Formula & Symmetry & Theory & Result \\
\hline
Ta₂O₄(TeO₃) & C2, monoclinic & r2SCAN+D4 & lowest optical vibration at Γ 56 cm⁻¹; highest vibration at Γ, with the longitudinal shift 971 cm⁻¹; least principal static permittivity 19.63 \\
potassium metathioborate (KBS₂) & R3̄c, rhombohedral & r2SCAN+rVV10 & lowest optical vibration at Γ 39 cm⁻¹; highest vibration at Γ, with the longitudinal shift 954 cm⁻¹ \\
Bi(TeO₃)F & P2₁, monoclinic & r2SCAN+D4 & lowest optical vibration at Γ 67 cm⁻¹; highest vibration at Γ, with the longitudinal shift 785 cm⁻¹; least principal static permittivity 13.80 \\
ReSi2CN3 & R3m & r2SCAN+rVV10 & lowest optical vibration at Γ 135 cm⁻¹; highest vibration at Γ, with the longitudinal shift 1057 cm⁻¹ \\
Cs₂NbSCl₅ & I4mm, tetragonal & r2SCAN+rVV10 & lowest optical vibration at Γ 55 cm⁻¹; highest vibration at Γ, with the longitudinal shift 507 cm⁻¹; mean frequency of the polar vibrations 98 cm⁻¹ \\
LiBaP & P6̄m2, hexagonal & r2SCAN+rVV10 & lowest optical vibration at Γ 118 cm⁻¹; highest vibration at Γ, with the longitudinal shift 420 cm⁻¹; mean frequency of the polar vibrations 130 cm⁻¹ \\
sodium metasilicate (Na₂SiO₃) & Cc, monoclinic & r2SCAN+rVV10 & lowest optical vibration at Γ 89 cm⁻¹; highest vibration at Γ, with the longitudinal shift 1096 cm⁻¹ \\
KAuO2 & Pmmm & r2SCAN+rVV10 & lowest optical vibration at Γ 100 cm⁻¹; highest vibration at Γ, with the longitudinal shift 684 cm⁻¹ \\
RhPdGa & Pnma, orthorhombic & DFT (r2SCAN) & lowest optical vibration at Γ 76 cm⁻¹; highest vibration at Γ, without the longitudinal shift 241 cm⁻¹ \\
Nb₂TeO₇ & P2₁/c, monoclinic & r2SCAN+D4 & lowest optical vibration at Γ 30 cm⁻¹; highest vibration at Γ, with the longitudinal shift 946 cm⁻¹; least principal static permittivity 15.30 \\
boron thiophosphate (BPS₄) & I222, orthorhombic & r2SCAN+D4 & lowest optical vibration at Γ 79 cm⁻¹; highest vibration at Γ, with the longitudinal shift 750 cm⁻¹ \\
Pb₂SnF₆ & Aem2, orthorhombic & r2SCAN+rVV10 & lowest optical vibration at Γ 26 cm⁻¹; highest vibration at Γ, with the longitudinal shift 420 cm⁻¹; least principal static permittivity 15.66 \\
CsAuSe₂ & P4/mbm, tetragonal & r2SCAN+rVV10 & lowest optical vibration at Γ 18 cm⁻¹; highest vibration at Γ, with the longitudinal shift 243 cm⁻¹ \\
Li₃Ir & Fm3̄m, cubic & DFT (r2SCAN) & lowest optical vibration at Γ 227 cm⁻¹; highest vibration at Γ, without the longitudinal shift 428 cm⁻¹ \\
Ba2CaI3Cl3 & P31m & r2SCAN+rVV10 & lowest optical vibration at Γ 61 cm⁻¹; highest vibration at Γ, with the longitudinal shift 241 cm⁻¹; mean frequency of the polar vibrations 101 cm⁻¹ \\
NaLiZnBr4 & Pc & r2SCAN+rVV10 & lowest optical vibration at Γ 32 cm⁻¹; highest vibration at Γ, with the longitudinal shift 352 cm⁻¹; mean frequency of the polar vibrations 118 cm⁻¹ \\
LiCaP & P6₃/mmc, hexagonal & r2SCAN+rVV10 & lowest optical vibration at Γ 108 cm⁻¹; highest vibration at Γ, with the longitudinal shift 502 cm⁻¹; mean frequency of the polar vibrations 119 cm⁻¹ \\
BeF2 & P63mc & r2SCAN+rVV10 & lowest optical vibration at Γ 49 cm⁻¹; highest vibration at Γ, with the longitudinal shift 980 cm⁻¹ \\
PbLa₂S₄ & P4̄, tetragonal & r2SCAN+rVV10 & lowest optical vibration at Γ 32 cm⁻¹; highest vibration at Γ, with the longitudinal shift 287 cm⁻¹ \\
skutterudite iridium triarsenide & - & DFT (r2SCAN) & lowest optical vibration at Γ 123 cm⁻¹; highest vibration at Γ, without the longitudinal shift 289 cm⁻¹ \\
Ca₂SbI & R3̄m, rhombohedral & r2SCAN+rVV10 & lowest optical vibration at Γ 54 cm⁻¹; highest vibration at Γ, with the longitudinal shift 226 cm⁻¹ \\
BaGeP₂S₆ & Pc, monoclinic & r2SCAN+rVV10 & lowest optical vibration at Γ 46 cm⁻¹; highest vibration at Γ, with the longitudinal shift 644 cm⁻¹; mean frequency of the polar vibrations 111 cm⁻¹ \\
K₄Pt₃ & R3̄m, rhombohedral & r2SCAN+rVV10 & lowest optical vibration at Γ 24 cm⁻¹; highest vibration at Γ, with the longitudinal shift 207 cm⁻¹ \\
filled skutterudite CeFe4P12 & Im-3 & DFT (r2SCAN) & lowest optical vibration at Γ 109 cm⁻¹; highest vibration at Γ, without the longitudinal shift 421 cm⁻¹ \\